Calculations on Tl3Pu2TiS6 (C2/m) with r²SCAN yield an energy above the ground-state hull of 40 meV atom⁻¹, an atomisation energy per atom of 4.32 eV/atom, a mass per unit volume of 7.30 g/cc and an E_form (SOC) of -1.347 eV/atom. When FeAsSe (arsenopyrite type, P21/c) is measured, the density is 7.24 g/cm³ (298 K, X-ray density). Calculations on FeAsSe (P21) with r²SCAN yield an energy above the ground-state hull of 62 meV atom⁻¹, an atomisation energy per atom of 3.58 eV/atom and a mass per unit volume of 7.37 g/cc. With r2SCAN+U, we obtain for SrCa3Mn4O12 (Pm) an energy above the ground-state hull of 30 meV atom⁻¹ and a mass per unit volume of 4.90 g/cc. With r²SCAN, we obtain for CuPdO3 (P-1) an energy above the ground-state hull of 28 meV atom⁻¹, an atomisation energy per atom of 3.87 eV/atom and a mass per unit volume of 6.90 g/cc. Calculations on K2TcO2F4 (C2/m) with r²SCAN yield an energy above the ground-state hull of 47 meV atom⁻¹, an atomisation energy per atom of 4.33 eV/atom and a mass per unit volume of 3.54 g/cc. With r²SCAN, we obtain for Ba2SrCu2HgO6 (P4/mmm) an energy above the ground-state hull of 1 meV atom⁻¹, an atomisation energy per atom of 4.46 eV/atom, a mass per unit volume of 6.58 g/cc and an E_form (SOC) of -1.869 eV/atom. With r2SCAN+rVV10, we obtain for TlAg2ICl6 (P1) an energy above the ground-state hull of 32 meV atom⁻¹, an atomisation energy per atom of 2.47 eV/atom, a mass per unit volume of 4.76 g/cc and an E_form (SOC) of -0.661 eV/atom. Calculations on C6H4ClN3O5 (P21/c) with r2SCAN+rVV10 yield an energy above the ground-state hull of 621 meV atom⁻¹, an atomisation energy per atom of 4.66 eV/atom and a mass per unit volume of 1.84 g/cc.